DFT results

Crystal  Symmetry  Functional  Conventional cell volume [Å³]  Number of atoms in the cell
trigonal Re₂SiO₆  P3̄1m, No. 162  r²SCAN  82.80  9